PbZrO₂Se in P4/mmm, tetragonal was studied in LDA, where its cell volume equals 90.30 Å³, its number of formula units Z equals 1 and its volume per atom equals 18.06 Å³.
Within HSE06, KClF₂ in P6₃/mmc, hexagonal is found to have a cell volume of 186.9 Å³ and a number of atoms in the cell of 8.
LiAu₂Al in Fm3̄m, cubic was studied in HSE06, where its cell volume (16 atoms) equals 243.9 Å³.
Mn₂GaAl₂Ge in P4mm, tetragonal was studied in PBE, where its cell volume (6 atoms) equals 89.80 Å³.
Ca₃Al₃Sn₂NbO₁₄ in P321, trigonal was studied in MACE-MPA-0 (machine-learned potential), where its cell volume equals 306.2 Å³, its number of formula units Z equals 1 and its volume per atom equals 13.31 Å³.
Within r2SCAN+D4, InSb₂O₄Br in P4/mmm, tetragonal is found to have a cell volume (Z = 1) of 124.7 Å³.
AcCuSeO6 in P312 was studied in PBEsol, where its cell volume equals 116.2 Å³, its number of formula units Z equals 1 and its volume per atom equals 12.92 Å³.
HgCdSTe in R3m was studied in PBEsol, where its cell volume (hexagonal axes) equals 354.8 Å³, its number of formula units Z equals 3 and its volume per atom equals 29.56 Å³.
Cs₂PdS₂ in Cmc2₁, orthorhombic was studied in HSE06, where its cell volume equals 605.5 Å³, its number of formula units Z equals 4 and its volume per atom equals 30.28 Å³.
Within r2SCAN+rVV10, rubidium hydrogen sulfide in P2₁/m, monoclinic is found to have a cell volume (6 atoms) of 153.6 Å³.
Pb₅Si₁₀C in P3m1, trigonal was studied in PBEsol, where its cell volume equals 381.1 Å³, its number of atoms in the cell equals 16 and its volume per atom equals 23.82 Å³.
Mn2SiO4 in Fddd was studied in HSE06, where its cell volume (Z = 8) equals 631.7 Å³.
Within SevenNet-0 (machine-learned potential), Ga₃PO₇ in R3m, rhombohedral is found to have a cell volume (hexagonal axes) of 379.2 Å³ and a number of atoms in the cell of 33.
Hf₂MoPt in Fm3̄m, cubic was studied in SevenNet-l3i5 (machine-learned potential), where its cell volume (Z = 4) equals 288.9 Å³ and its volume per atom equals 18.06 Å³.
Within r2SCAN, Ca₃Au₃Ga₈ in C2/m, monoclinic is found to have a cell volume of 540.7 Å³ and a number of formula units Z of 2.
In₂AlP₂As in I4̄m2, tetragonal was studied in PET-OMAD-S (machine-learned potential), where its cell volume equals 293.5 Å³ and its number of formula units Z equals 2.
LaSnTaO6 in P21/c was studied in r2SCAN+rVV10, where its cell volume equals 473.4 Å³ and its number of atoms in the cell equals 36.
Within r2SCAN+rVV10, InSnTeI in Pmn21 is found to have a cell volume of 271.5 Å³ and a number of atoms in the cell of 8.
Within PBEsol, Pt₅Au in P4/mmm, tetragonal is found to have a cell volume (6 atoms) of 92.08 Å³.
monazite lanthanum orthophosphate was studied in LAK, where its cell volume equals 314.4 Å³, its number of formula units Z equals 4 and its volume per atom equals 13.10 Å³.
Na₄Y₃AsS₈ in R3̄m, rhombohedral was studied in r2SCAN, where its cell volume (hexagonal axes, 48 atoms) equals 1059 Å³ and its volume per atom equals 22.07 Å³.
Within PBE, SiZrO4 in P-4m2 is found to have a cell volume (Z = 1) of 63.41 Å³.
Within PW91, MoCu in R3̄m, rhombohedral is found to have a cell volume (hexagonal axes, 6 atoms) of 85.49 Å³ and a volume per atom of 14.25 Å³.
Within r2SCAN+U, Sc2Cr2O7 in C2/m is found to have a cell volume (Z = 2) of 275.2 Å³.